With PET-MAD-S 1.6 (machine-learned potential), we obtain for Sc2AsTe (R-3m, no. 166) a unit cell volume (hexagonal axes, Z = 3) of 275.2 Å³. With r2SCAN meta-GGA, we obtain for CeAl4C4 (I4/m, no. 87) a unit cell volume of 221.8 Å³, a number of atoms in the cell of 18 and a volume per atom of 12.32 Å³. With SevenNet-l3i5 (machine-learned potential), we obtain for InAlP2 (Ima2, no. 46) a unit cell volume of 752.6 Å³ and a number of atoms in the cell of 32. With HSE06 hybrid DFT, we obtain for Cd4SeSPo2 (I-4) a unit cell volume of 517.6 Å³, a number of formula units Z of 2 and a volume per atom of 32.35 Å³. With r2SCAN meta-GGA, we obtain for Pb4MgSe2Te3 (I4mm, no. 107) a unit cell volume (Z = 2) of 626.4 Å³. With r2SCAN meta-GGA, we obtain for LaNiAl3 (I4mm) a unit cell volume of 192.5 Å³, a number of formula units Z of 2 and a volume per atom of 19.25 Å³. Calculations on BaAg2SnS4 (I222, no. 23) with vdW-DF3-opt2 yield a unit cell volume (Z = 2) of 395.7 Å³. With r2SCAN+rVV10, we obtain for Bi4TeS5 (Pmc21, no. 26) a unit cell volume of 559.2 Å³, a number of formula units Z of 2 and a volume per atom of 27.96 Å³. Calculations on AlBO3 (aluminum orthoborate) (C2/c, no. 15) with r2SCAN meta-GGA yield a unit cell volume (Z = 8) of 299.6 Å³ and a volume per atom of 7.490 Å³. With r2SCAN meta-GGA, we obtain for kullerudite (nickel diselenide) a unit cell volume of 112.0 Å³ and a number of atoms in the cell of 6. With r2SCAN meta-GGA, we obtain for NaCaLaBr6 (P3, no. 143) a unit cell volume of 254.7 Å³ and a number of atoms in the cell of 9. With r2SCAN+D3(BJ), we obtain for Se (selenium) (Pnnm, no. 58) a unit cell volume (24 atoms) of 737.1 Å³. Calculations on MgSb2O4 (P21/c, no. 14) with r2SCAN meta-GGA yield a unit cell volume of 232.1 Å³ and a number of atoms in the cell of 14. With r2SCAN meta-GGA, we obtain for Sc2Ru3Si4 (C2/c, no. 15) a unit cell volume (72 atoms) of 1059 Å³. Calculations on SrMoO4 (F-43m) with r2SCAN meta-GGA yield a unit cell volume (Z = 4) of 876.0 Å³. Calculations on NbIrZn2 (F-43m, no. 216) with r2SCAN meta-GGA yield a unit cell volume of 237.0 Å³, a number of atoms in the cell of 16 and a volume per atom of 14.81 Å³.